Simulation summary

Zn2Hg2SSe2Te (space group Amm2, no. 38), at the lattice parameters of Zn2Cd2SSe2Te by B1WC (remark: doubtful: the run may have ended in a false, metastable or unconverged electronic or spin state) -> onset of strong absorption (10 per μm) 2.010 eV, reflectance at 589 nm 30.60 %, refractive index at 589 nm 3.361, extinction coefficient at 589 nm 0.595, refractive index at 193 nm 2.008, extinction coefficient at 193 nm 1.728
C12H20N14Ni (space group P-1, no. 2) by r²SCAN+rVV10 -> elastic constant (C11) 53.3 GPa, elastic constant (C12) 7.0 GPa, elastic constant (C13) 18.3 GPa, elastic constant (C22) 31.6 GPa, elastic constant (C23) 15.3 GPa, elastic constant (C33) 27.4 GPa
Ba2TiS4 (space group I4/mmm, no. 139) by r²SCAN+rVV10 -> formation energy -2.12 eV per atom
Ni5In (space group Cmmm, no. 65) by HSE -> calculated band gap 0.00 eV
AuTl2 (space group I4/mcm, no. 140) by r²SCAN -> electrons per atom (filled shells, Au 5d) 9.7, band centre from the Fermi level (filled shells, Au 5d) -4.27 eV, electrons per atom (filled shells, Tl 6s) 1.6, band centre from the Fermi level (filled shells, Tl 6s) -5.72 eV, electrons per atom (filled shells, Tl 6p) 1.6, band centre from the Fermi level (filled shells, Tl 6p) -3.51 eV
SnP2S6 (space group R3, no. 146), electron carriers by HSE06 + SOC -> highest power factor over relaxation time (300 K) 13 ×10¹⁰ W/(m K² s), highest power factor over relaxation time (600 K) 23 ×10¹⁰ W/(m K² s), highest power factor over relaxation time (900 K) 26 ×10¹⁰ W/(m K² s)
Rh5Sn (space group Cmmm, no. 65) by r²SCAN -> elastic constant (C11) 345 GPa, elastic constant (C12) 194 GPa, elastic constant (C13) 189 GPa, elastic constant (C22) 329 GPa, elastic constant (C23) 190 GPa, elastic constant (C33) 343 GPa
Ti2RhPtSi2 (space group P-6m2, no. 187) by SevenNet-l3i5 (machine-learned potential) (remark: doubtful: it relaxed to a cell whose proportions differ from the given one's by over 8%) -> lowest optical phonon at the zone centre (negative if imaginary) -123.5 cm⁻¹
GaAlTe2 (space group P-6m2, no. 187) by first-order quasi-harmonic phonons in HSE06+D3 (with r²SCAN's k-mesh correction) -> Reuss bulk modulus at 300 K by HSE06 27.7 GPa, volume at 300 K with vibrations by HSE06 29.27 Å³ per atom, share of the positive part of the expansion at 300 K that modes with a negative Grüneisen parameter cancel, by HSE06 3 %
Mo2CF2 (space group P-3m1, no. 164) by r²SCAN+D4 -> volume 11.9 Å³ per atom
CaLaAu2Sb2 (space group P63/mmc) by r²SCAN+rVV10 (remark: metallic, and in good metals electrons carry most of the heat) -> bulk over shear modulus 2.13, longitudinal sound speed 3.54 km/s, transverse sound speed 1.90 km/s, mean sound speed 2.12 km/s, Debye temperature 213 K, minimum lattice thermal conductivity 0.46 W/(m K)
L12 PaIr3 by r²SCAN -> density 20.00 g/cm³, energy above competing phases -222 meV/atom, cohesive energy 7.83 eV/atom, states at Fermi level 0.42 per eV per atom